{"formula": "antiperovskite Cr3GaN", "case": "NSP calculation", "xc": "r²SCAN", "cell volume per atom [Å³ per atom]": 10.9}
{"formula": "CrPt2In", "sg": "P4/mmm", "xc": "WC", "calculated band-gap energy [eV]": 0.00}
{"formula": "ZnCd2C3N6", "sg": "C2/m", "xc": "HSE06", "calculated lowest direct bandgap [eV]": 3.732}
{"formula": "NbV3Ni2", "sg": "Fmm2", "xc": "PBEsol", "bulk modulus B_0 [GPa]": 212}
{"formula": "Sr4GeP", "sg": "P4/mmm", "xc": "r²SCAN", "width of the energy range where the principal components of Re ε differ in sign [eV]": 0.00, "mean imaginary part of the interband dielectric function from 800 to 2500 nm": 1.3}
{"formula": "Li2SnF6", "sg": "P42/mnm", "xc": "r²SCAN", "self-trapped electron level depth [eV]": 3.53, "self-trapping energy of the electron polaron [eV]": 1.29, "self-trapping energy of a metal- or metalloid-centered electron polaron [eV]": 1.29}
{"formula": "amorphous 58Al2O3–42Sc2O3 (mol%)", "xc": "r2SCAN+rVV10", "remark": "a learned potential made the glass", "mass density (ρ) [g/cm3]": 3.456, "Young's modulus [GPa]": 145.149, "average cation coordination number": 5.188, "bond length (mean) [Å]": 1.961, "formation energy E_f [eV atom⁻¹]": -3.464}
{"formula": "Co2InAg3Cu4", "sg": "Amm2", "xc": "HISS", "net magnetic moment μ [μ_B/atom]": 0.37}
{"formula": "fluorite-type SrCl2", "case": "ε_[110] = -1.6%, uniaxial", "xc": "r2SCAN+D3(BJ)", "lowest zone-center optical phonon frequency (negative if imaginary) [1/cm]": 141.0}
{"formula": "Ba2Fe2OS2F2", "sg": "I4/mmm", "xc": "r²SCAN", "magnetization [T]": 0.00, "energy advantage of parallel spin alignment over the best alternative arrangement [meV per magnetic atom]": -55}
{"formula": "Hf4IrGa3", "sg": "Pmm2", "xc": "r²SCAN", "cell volume per atom [Å³ per atom]": 18.5}
{"formula": "Pd6Ge2As", "sg": "P-62m", "xc": "r²SCAN", "near-Fermi-level density of states (DOS, window half-width ≈ 0.2 eV) [states/eV per atom]": 0.187}
{"formula": "MnPt5Ge", "sg": "P4/mmm", "xc": "r²SCAN", "ε′(633 nm)": -1.3, "imaginary part of the dielectric constant at a wavelength of 633 nm": 33}
{"formula": "CoRh3", "sg": "P63/mmc", "xc": "r²SCAN", "free-carrier plasma frequency [eV]": 5.46, "Fermi-surface rms average of v_F [×10⁵ m/s]": 4.48, "electrical resistivity times electron MFP [×10⁻¹⁶ Ω m²]": 7.95, "lowest plasma frequency ω_p [eV]": 4.87, "maximum plasma frequency [eV]": 5.73, "resistivity–mean free path product along the best axis [×10⁻¹⁶ Ω m²]": 7.45}
{"formula": "SrSn3Ti4O12", "sg": "Amm2", "case": "under an applied pressure of 8 GPa", "xc": "PBEsol", "hole eff. mass (directional harmonic avg.) [m_0]": 0.533}
{"formula": "Co4NiAg3", "sg": "R-3m", "case": "on the lattice of Co4NiCu3", "xc": "TM", "calculated band-gap energy [eV]": 0.00}